a-Si0.6Y0.4O1.54N0.17/4H-SiC heterojunction; r2SCAN with hybrid band edges (remark: a learned potential made the glass; this method failed a lab check: barrier for electrons); electron barrier 1.613 eV
film of orthorhombic Pd2B(110) on cubic CuI(110); r2SCAN+rVV10 with HSE06 band edges (remark: this method failed a lab check: a barrier's change between two metals on one substrate); electron barrier 1.97 eV; hole barrier 0.58 eV
film of fcc Pt(100) on tetragonal BaTiO3(100); r2SCAN+rVV10 with HSE06 band edges (remark: this method failed a lab check: a barrier's change between two metals on one substrate); electron barrier 0.432 eV; hole barrier 2.85 eV
film of hexagonal YB2(10-11) on cubic BeSe(100); r2SCAN+rVV10 with HSE06 band edges (remark: this method failed a lab check: a barrier's change between two metals on one substrate); electron barrier 1.71 eV; hole barrier 1.63 eV
Ta2C on a Ge(111) substrate; r2SCAN with HSE06 band edges (remark: this method failed its lab check); electron barrier 0.47 eV; hole barrier 0.18 eV
CuZn(110)/MgSiN2(010); r2SCAN+rVV10 with HSE06 band edges; electron barrier 2.97 eV
Ir(111)/MgO(001); r2SCAN+rVV10 with HSE06 band edges; electron barrier 4.20 eV
amorphous Be2Ga2O5 on 4H-SiC; r2SCAN with hybrid band edges (remark: a learned potential made the glass; this method failed a lab check: barrier for electrons); electron barrier -0.051 eV
CoSi on an AlAs(001) substrate; r2SCAN with HSE06 band edges (remark: this method failed a lab check: a barrier's change between two contacts on one III–V crystal; this method failed a lab check: a barrier's change between two nitrides or other such compounds on Si or Ge); electron barrier 0.965 eV; hole barrier 1.03 eV
Ru2Si on AlSb(001); r2SCAN with HSE06 band edges (remark: this method failed a lab check: a barrier's change between two contacts on one III–V crystal; this method failed a lab check: a barrier's change between two nitrides or other such compounds on Si or Ge); electron barrier 0.91 eV; hole barrier 0.66 eV
TaV2 on a SiGe(110) substrate; r2SCAN with HSE06 band edges (remark: this method failed its lab check); electron barrier 0.60 eV; hole barrier 0.43 eV
PtSb on a 4H-SiC(0001) substrate; r2SCAN with HSE06 band edges (remark: this method failed its lab check); electron barrier 1.76 eV; hole barrier 1.38 eV
a-La0.6Sc0.4O1.5/AlGaAs2 heterojunction; r2SCAN with hybrid band edges (remark: a learned potential made the glass; this method failed its lab check); electron barrier 1.261 eV; hole barrier 2.376 eV
film of rock-salt TbTe(100) on hexagonal GdInO3(10-10); r2SCAN+rVV10 with HSE06 band edges (remark: this method failed a lab check: a barrier's change between two metals on one substrate; 4f levels left out); electron barrier 0.01 eV; hole barrier 3.54 eV
NiGa on an AlSb(001) substrate; r2SCAN with HSE06 band edges (remark: this method failed a lab check: a barrier's change between two contacts on one III–V crystal; this method failed a lab check: a barrier's change between two nitrides or other such compounds on Si or Ge); electron barrier 1.03 eV; hole barrier 0.54 eV
TaPd2 on GaAs(110); r2SCAN with HSE06 band edges (remark: this method failed its lab check); electron barrier 0.57 eV; hole barrier 0.65 eV
PdSb on an α-Ga2O3(0001) substrate; r2SCAN with HSE06 band edges (remark: this method failed its lab check); electron barrier 1.65 eV; hole barrier 2.97 eV
Fm-3m DyH2(111) on P63/mmc Sc2O2S(0001); r2SCAN+rVV10 with HSE06 band edges (remark: this method failed a lab check: a barrier's change between two metals on one substrate; 4f levels left out); electron barrier 0.47 eV; hole barrier 2.78 eV
Ca2N/1L-TiS3; r2SCAN+rVV10 with HSE06 band edges (remark: the sheet didn't stay whole; this method failed a lab check: a barrier's change between two contacts, against spectra); electron barrier 0.197 eV; hole barrier 0.918 eV
film of orthorhombic PtGe(001) on tetragonal Pr2O2Te(101); r2SCAN+rVV10 with HSE06 band edges (remark: this method failed a lab check: a barrier's change between two metals on one substrate; 4f levels left out); electron barrier 1.62 eV; hole barrier 0.63 eV
Bi(0001)/ZrO2-terminated BaZrO3(001); r2SCAN+rVV10 with HSE06 band edges; electron barrier 2.65 eV
film of δ-NbN(100) on rock-salt LiF(100); r2SCAN+rVV10 with HSE06 band edges (remark: this method failed a lab check: a barrier's change between two metals on one substrate); electron barrier 4.95 eV; hole barrier 6.90 eV
a-Ca2Sc2O5/GaN heterojunction; r2SCAN with hybrid band edges (remark: a learned potential made the glass; this method failed a lab check: barrier for electrons); electron barrier 1.497 eV
NiAl(110) on SrF2(111) (fluorite structure); r2SCAN+rVV10 with HSE06 band edges; electron barrier 3.08 eV
Pt3Sn(111)/LiCl(110); r2SCAN+rVV10 with HSE06 band edges; electron barrier 4.55 eV
film of antifluorite Rh2P(110) on tetragonal CdZnTe2(100) [zincblende (110)]; r2SCAN+rVV10 with HSE06 band edges (remark: this method failed a lab check: a barrier's change between two metals on one substrate); electron barrier 0.71 eV; hole barrier 0.82 eV
Au(001)/polar orthorhombic hafnia-type ZrO2(210); r2SCAN+rVV10 with HSE06 band edges; electron barrier 2.63 eV [measured: Au on ZrO2: Schottky barrier for electrons 3.5 eV (ALD film on (100) Si, internal photoemission)]
a-Ti0.9Hf0.1O1.22N0.52/GaN heterojunction; r2SCAN with hybrid band edges (remark: a learned potential made the glass; this method failed a lab check: barrier for electrons); electron barrier 0.082 eV
TiAl on a β-Ga2O3(100) substrate; r2SCAN with HSE06 band edges (remark: this method failed its lab check); electron barrier 0.03 eV; hole barrier 4.16 eV
W on a BeTe(001) substrate; r2SCAN with HSE06 band edges (remark: this method failed a lab check: a barrier's change between two contacts on one III–V crystal; this method failed a lab check: a barrier's change between two nitrides or other such compounds on Si or Ge); electron barrier 2.29 eV; hole barrier 0.122 eV
film of orthorhombic W2C(010) on triclinic Ca2V2O7(100); r2SCAN+rVV10 with HSE06 band edges (remark: this method failed a lab check: a barrier's change between two metals on one substrate); electron barrier 0.997 eV; hole barrier 3.51 eV
TiN(001) on LiNbO3(11−20) (lithium niobate structure); r2SCAN+rVV10 with HSE06 band edges; electron barrier 0.861 eV